First-principles data

Task: estimate the DFT-r2SCAN result for intermetallic LiCaBi in No. 62.
Answer: mean electron effective mass 0.48 electron masses